Simulation summary

Crystal & Symmetry & Functional & Bulk modulus B_0 [GPa] \\
\hline
Sn3WO6 & C2/c & r2SCAN+rVV10 & 34 \\
La2Rh4GaGe3 & P-4m2, No. 115 & DFT-r2SCAN & 138 \\